DFT results

* K3NpTi2O8 (space group P-3m1): r2SCAN+U nearest neighbours (Ti–O) 1.69 Å, nearest neighbours (Np–O) 2.14 Å, nearest neighbours (K–O) 2.50 Å
* Ce4B4I5 (space group C2/m): r2SCAN+rVV10 nearest neighbours (B–B) 1.60 Å, nearest neighbours (Ce–B) 2.63 Å, nearest neighbours (Ce–I) 3.23 Å
* Li6CoOF6 (space group C2/m): r2SCAN+U nearest neighbours (Li–F) 1.97 Å, nearest neighbours (Co–O) 2.03 Å
* Y3Ni6Ga2 (space group Im-3m): r²SCAN nearest neighbours (Ni–Ga) 2.45 Å, nearest neighbours (Y–Ni) 2.76 Å
* BaSrS2 (space group R3m): r2SCAN+rVV10 nearest neighbours (Sr–S) 3.02 Å, nearest neighbours (Ba–S) 3.15 Å
* LiPd4HgP (space group P4/mmm): r²SCAN nearest neighbours (Pd–P) 2.42 Å, nearest neighbours (Li–Hg) 2.79 Å
* Cu3Ru4O12 (space group Im-3): r²SCAN nearest neighbours (Cu–O) 1.88 Å, nearest neighbours (Ru–O) 1.97 Å
* PdIn2Ga3 (space group P6_3/mmc): r²SCAN nearest neighbours (Ga–Ga) 2.69 Å, nearest neighbours (Pd–Ga) 2.74 Å, nearest neighbours (In–Ga) 3.17 Å
* MgCrRh4In2 (space group P4/mmm): r²SCAN nearest neighbours (Cr–Rh) 2.69 Å, nearest neighbours (Rh–In) 2.69 Å, nearest neighbours (Mg–Rh) 2.73 Å
* BaCaGeS4 (space group P2_1/m): r2SCAN+rVV10 nearest neighbours (Ge–S) 2.18 Å, nearest neighbours (Ca–S) 2.84 Å, nearest neighbours (Ba–S) 3.06 Å
* CeLuCu2O2S2 (space group P4mm): r²SCAN nearest neighbours (Lu–O) 2.19 Å, nearest neighbours (Ce–O) 2.33 Å, nearest neighbours (Cu–S) 2.37 Å
* β-lithium metagallate: r²SCAN nearest neighbours (Ga–O) 1.84 Å, nearest neighbours (Li–O) 1.96 Å
* Bi2CoFeO6 (space group P4mm): r2SCAN+U nearest neighbours (Co–O) 1.76 Å, nearest neighbours (Fe–O) 1.81 Å, nearest neighbours (Bi–O) 2.28 Å
* Heusler Cu2MnIn: r²SCAN nearest neighbours (Cu–In) 2.67 Å, nearest neighbours (Cu–Mn) 2.67 Å
* Ca3Ir4In7 (space group C2/m): r²SCAN nearest neighbours (Ir–In) 2.66 Å, nearest neighbours (Ca–Ir) 3.13 Å
* HgSnS (space group P3m1): r2SCAN+rVV10 nearest neighbours (Sn–S) 2.60 Å, nearest neighbours (Hg–S) 3.55 Å
* Cu2Ge2AsP3 (space group C2): r²SCAN nearest neighbours (Cu–P) 2.24 Å, nearest neighbours (Ge–P) 2.34 Å, nearest neighbours (Cu–As) 2.36 Å
* MgAuZn3 (space group P2_1/m): r²SCAN nearest neighbours (Zn–Zn) 2.57 Å, nearest neighbours (Au–Zn) 2.59 Å, nearest neighbours (Mg–Au) 2.67 Å
* RbTlCo2Br8 (space group P-1): r2SCAN+U+rVV10 nearest neighbours (Co–Br) 2.31 Å, nearest neighbours (Tl–Br) 3.26 Å, nearest neighbours (Rb–Br) 3.56 Å
* AuTe2Se (space group C2/m): r2SCAN+rVV10 nearest neighbours (Au–Te) 2.76 Å, nearest neighbours (Te–Se) 2.83 Å
* SrCa2Pd2 (space group C2/c): r²SCAN nearest neighbours (Ca–Pd) 2.87 Å, nearest neighbours (Sr–Pd) 3.17 Å
* Na2AgCuCl4 (space group Pmn2_1): r2SCAN+rVV10 nearest neighbours (Cu–Cl) 2.23 Å, nearest neighbours (Ag–Cl) 2.56 Å, nearest neighbours (Na–Cl) 2.80 Å
* Mn3RhTe8 (space group R-3m): r2SCAN+rVV10 nearest neighbours (Rh–Te) 2.66 Å, nearest neighbours (Mn–Te) 2.69 Å
* Ti3ZnC (space group Cmcm): r²SCAN nearest neighbours (Ti–C) 2.10 Å, nearest neighbours (Ti–Zn) 2.70 Å
* Ba3Au2 (space group P-3m1): r²SCAN nearest neighbours (Ba–Au) 3.39 Å
* Ba5PtSe4 (space group I4/mmm): r2SCAN+rVV10 nearest neighbours (Ba–Pt) 3.20 Å, nearest neighbours (Ba–Se) 3.26 Å
* ZrCoZn11 (space group C2/m): r²SCAN nearest neighbours (Co–Zn) 2.47 Å, nearest neighbours (Zn–Zn) 2.49 Å, nearest neighbours (Zr–Zn) 3.00 Å
* La2CrRh3As4 (space group P-4m2): r²SCAN nearest neighbours (Rh–As) 2.45 Å, nearest neighbours (Cr–As) 2.58 Å, nearest neighbours (La–As) 3.25 Å
* C7H7N3O (space group P2_1/c): r2SCAN+rVV10 nearest neighbours (H–O) 0.99 Å, nearest neighbours (C–H) 1.08 Å, nearest neighbours (N–N) 1.30 Å, nearest neighbours (C–N) 1.36 Å
* Rb2NaAlSb2 (space group Ibam): r2SCAN+rVV10 nearest neighbours (Al–Sb) 2.75 Å, nearest neighbours (Na–Sb) 3.14 Å, nearest neighbours (Rb–Sb) 3.63 Å
* Cs3PbU3Se8 (space group R-3m): r2SCAN+rVV10 nearest neighbours (U–Se) 2.86 Å, nearest neighbours (Pb–Se) 3.06 Å, nearest neighbours (Cs–Se) 3.59 Å
* La4Co3MnO12 (space group P-1): r²SCAN nearest neighbours (Mn–O) 1.90 Å, nearest neighbours (Co–O) 1.92 Å, nearest neighbours (La–O) 2.40 Å